r2SCAN+rVV10 run on Rb2Na2SI2 in I4/mmm finished: electric field gradient (EFG) V_zz at iodine nuclei = 1.33 ×10²¹ V/m², I quadrupolar asymmetry parameter η_Q = 0.00, I quadrupolar coupling constant C_Q (absolute value) = 22.2 MHz, frequency of the uppermost I NQR line = 6.66 MHz